DFT results

crystal & theory & slope of the stacking-fault energy [mJ/m² per at.%] & stacking-fault energy of the pure metal [mJ/m²] & volume added per dissolved atom [Å³] \\
\hline
thallium in ruthenium & r²SCAN & -49.350 & 702.062 & 7.403 \\